Simulation summary

At the DFT-r2SCAN level, Mo5N4 (No. 194) shows a volume of the conventional unit cell of 192.4 Å³ and a number of atoms in the cell of 18.
At the DFT-r2SCAN level, Ca3BSbO3 (No. 194) shows a volume of the conventional unit cell (16 atoms) of 291.5 Å³.
At the SCAN level, In2S2Te (No. 5) shows a cell volume V of 509.6 Å³ and a number of formula units Z of 4.
According to RPBE, cubic perovskite KMnF3 (Pm-3m) has a volume of the unit cell (Z = 1) of 81.50 Å³.
At the LAK level, Pt2Sn (I4/mmm) shows a volume of the conventional unit cell of 121.2 Å³, a number of atoms in the cell of 6 and a volume per atom of 20.19 Å³.
According to DFT-r2SCAN, Sc2In3AlN6 (P3m1) has a cell volume of 138.5 Å³ and a number of atoms in the cell of 12.
At the DFT-HSE06 level, Pb2ZnO3 (No. 164) shows a unit-cell volume (6 atoms) of 88.77 Å³.
At the DFT-r2SCAN level, CaLa2Pd3 (No. 123) shows a volume of the unit cell (Z = 1) of 142.8 Å³.
According to DFT (LDA), PbSn2Te3 (No. 164) has a conventional cell volume of 184.7 Å³, a number of formula units Z of 1 and a volume per atom of 30.78 Å³.
According to MACE-MPA-0+D3(BJ) (machine-learned potential), Hf3GeO8 (C2/m) has a unit cell volume (24 atoms) of 282.4 Å³.
According to DFT-r2SCAN, MgMn2Ge2 (I4/mmm) has a unit cell volume of 175.8 Å³, a number of formula units Z of 2 and a volume per atom of 17.58 Å³.
At the DFT-r2SCAN level, KNbO(P2O7) (No. 14) shows a unit cell volume (Z = 4) of 720.0 Å³ and a volume per atom of 15.00 Å³.
According to TM, RbBe4As2P (C2/m) has a conventional cell volume of 268.6 Å³ and a number of formula units Z of 2.
According to PBE+D3(BJ), KSr2AsI2 (No. 187) has a conventional cell volume of 223.2 Å³ and a number of atoms in the cell of 6.
According to DFT-PBE, GaVCSi (P3m1) has a unit cell volume of 61.56 Å³ and a number of atoms in the cell of 4.
At the DFT-r2SCAN level, La3Ru2Zn4 (No. 12) shows a unit cell volume (Z = 2) of 397.8 Å³.
At the DFT-r2SCAN level, HfTa2CN2 (No. 71) shows a cell volume of 134.3 Å³ and a number of formula units Z of 2.
According to DFT (LDA), chalcopyrite silver thiogallate (No. 122) has a unit cell volume (16 atoms) of 324.5 Å³ and a volume per atom of 20.28 Å³.
According to DFT-PBEsol, Ti5Pt3 (No. 193) has a conventional cell volume of 255.5 Å³, a number of atoms in the cell of 16 and a volume per atom of 15.97 Å³.
At the DFT-r2SCAN level, PbSnZn2Te4 (No. 156) shows a cell volume V of 288.8 Å³, a number of formula units Z of 1 and a volume per atom of 36.10 Å³.
At the DFT-HSE06 level, LuAu2 (No. 139) shows a unit cell volume (6 atoms) of 120.2 Å³.
According to DFT-r2SCAN, Nb2AlB6 (No. 191) has a volume of the unit cell (Z = 1) of 81.09 Å³.
According to DFT-r2SCAN, Ag3RhHfO5 (No. 12) has a unit-cell volume of 556.4 Å³ and a number of formula units Z of 4.
According to DFT-r2SCAN, Sr2CePtO6 (P21/c) has a conventional cell volume (20 atoms) of 282.4 Å³.
According to DFT (LDA), ErNi2As2 (No. 139) has a cell volume of 148.6 Å³ and a number of atoms in the cell of 10.
According to PET-OMAD-S (machine-learned potential), WMoRu4Ir2 (Amm2) has a unit-cell volume of 223.2 Å³, a number of formula units Z of 2 and a volume per atom of 13.95 Å³.
According to BEEF-vdW, Hg3S2Se (No. 186) has a unit cell volume of 350.8 Å³ and a number of formula units Z of 2.
According to SevenNet-l3i5+D3(BJ) (machine-learned potential), SnO2 (tin dioxide) (No. 154) has a volume of the conventional unit cell of 145.9 Å³ and a number of formula units Z of 3.
At the DFT-HSE06 level, YRuCu (No. 74) shows a unit cell volume (12 atoms) of 205.1 Å³ and a volume per atom of 17.09 Å³.
According to DFT-PBE, Fe4Ni (I4/mmm) has a unit cell volume of 115.4 Å³ and a number of atoms in the cell of 10.
According to DFT (LDA), In2Ga2N3As (No. 25) has a unit cell volume (8 atoms) of 124.5 Å³ and a volume per atom of 15.56 Å³.
According to DFT-PBEsol, ordered Ge0.125Si0.875 (No. 25) has a cell volume V of 162.8 Å³ and a number of atoms in the cell of 8.